{"compound": "orthorhombic Au2ZnIn2", "space_group": "Pmmn, #59", "method": "r2SCAN meta-GGA", "N_5d(E_F) of Au in states/(eV·Au atom)": 0.064, "N_3d(E_F) of Zn in states/(eV·Zn atom)": 0.006, "N_5s(E_F) of In in states/(eV·In atom)": 0.092, "N_5p(E_F) of In in states/(eV·In atom)": 0.33}
{"compound": "cubic Rb8Ga5H15", "space_group": "Fd-3, #203", "method": "r2SCAN meta-GGA", "elastic constant C11 [GPa]": 23.4, "elastic constant C12 [GPa]": 7.7, "elastic constant C44 [GPa]": 10.1}
{"compound": "orthorhombic Ca3Co2O7", "space_group": "Cmc2_1, #36", "method": "r2SCAN+U", "energy above the convex hull [meV/atom]": 83, "D_calc [g/cc]": 4.46}
{"compound": "AuSiP", "space_group": "R3m", "method": "r2SCAN meta-GGA", "⟨q_Bader⟩(Au) [e]": -0.36, "⟨q_Bader⟩(Si) [e]": 1.79, "⟨q_Bader⟩(P) [e]": -1.43}
{"compound": "P63mc CdS(0001)A on F-43m InP(111)B", "method": "r2SCAN+rVV10 with HSE06 band edges", "valence band offset of CdS with respect to InP [eV]": -0.555, "conduction band offset of CdS with respect to InP [eV]": 0.254, "observed": "the interface of CdS with InP: conduction band offset 0.56 eV (InP's edge is the higher); the interface of InP with CdS: valence band offset 0.77 eV (in size, (100) face, crystalline CdS on InP(100), photoemission)"}
{"compound": "monoclinic Ta3Be2B4", "space_group": "C2/m, #12", "method": "r2SCAN meta-GGA", "imaginary part of the interband dielectric function at 0.5 eV": 38, "imaginary part of the interband dielectric function at 0.75 eV": 20, "imaginary part of the interband dielectric function at 1 eV": 12, "imaginary part of the interband dielectric function at 1.25 eV": 13, "imaginary part of the interband dielectric function at 1.5 eV": 17, "imaginary part of the interband dielectric function at 2 eV": 22}
{"compound": "Li2Po", "space_group": "Fm-3m", "method": "r2SCAN with spin–orbit coupling", "split-off energy Δ_so [eV]": 2.59, "SOC-induced valence-band spin splitting [meV]": 0.00, "spin-splitting parameter α of the valence band [eV Å]": 0.00, "conduction-band spin splitting Δ_c [meV]": 0.00, "conduction band spin splitting parameter α_c [eV Å]": 0.00}
{"compound": "tetragonal Y2Pt2Bi", "space_group": "P4/mbm, #127", "system": "(100)-oriented surface, 15.8 Å film", "method": "AM05", "remark": "doubtful: it includes the strain energy of another functional's geometry", "surface energy σ [J/m^2]": 1.37}